DFT results

With r²SCAN+rVV10, we obtain for a (11-2)-oriented LaTh2Sb3Te surface in Cc a surface energy of 1.00 J/m².
With PET-MAD-S 1.6 (machine-learned potential), we obtain for AgCaYF6 in P3 a formation energy of -3.70 eV per atom.
With r2SCAN, we obtain for La5YN5 in C2/m a field gradient Vzz (Y) of -5.69 ×10²¹ V/m² and a field gradient's asymmetry (Y) of 0.68.
Calculations on Al at the Si position in X1-lutetium orthosilicate (under the most favorable growth conditions for the defect) with r²SCAN with HSE06 band edges (remark: further charges may be stable) yield a formation energy with Fermi level in mid gap of -0.02 eV.
With HSE06+D3(BJ), we obtain for Hf2TaNbS4Se4 in C2/m a formation energy of -1.33 eV per atom.
Calculations on BaSr2F6 in I4/mmm with r2SCAN yield an electron Frohlich coupling of 4.17, an electron polaron binding of 203 meV, an electron polaron mass of 1.6 m_e and a mean longitudinal polar phonon of 46 meV.
Calculations on K3Ag3Sb2 in R-3m with PBEsol yield a lowest optical phonon at the zone centre (negative if imaginary) of 53.82 cm⁻¹.
With r²SCAN with HSE06 band edges, we obtain for PtAl2/InGaP2 (110) (remark: this method failed its lab check) an electron barrier of 0.79 eV and a hole barrier of 0.95 eV.
With rev-vdW-DF2, we obtain for Ba3Ta2Se9 in P21/c a formation energy of -1.32 eV per atom.
Calculations on La2MnTiO6 in P21/c (at 600 K) with r²SCAN+U yield a median free path (heat carriers) of 19 nm, a median speed (heat carriers) of 3.0 km/s and a median lifetime (heat carriers) of 5.1 ps.
Calculations on FeHfSbO6 in P42nm with r²SCAN+U yield a mean spins with what they induce (Fe) of 5 μB.
With r2SCAN, we obtain for BaAg2Te2 in Pnma a formation energy of -0.93 eV per atom.